Calculated properties

Task: estimate the r2SCAN+U result for Ba1 Fe2 O5 Sm1 [P4/mmm].
Answer: largest sphere-integrated spin magnetic moment (4f moments omitted) 3.69 μB